r2SCAN meta-GGA predicts that a (0 0 1) slab of Ag6Al in C2/m, #12 (6.3 Å thick film) has a surface energy of 1.11 J/m².
r2SCAN+SOC gives a (1 1 0) slab of SrSn2Se3 in Pmc2_1, #26 (11.3 Å thick film) (remark: doubtful: it includes the strain energy of another functional's geometry) a surface energy of 0.31 J/m².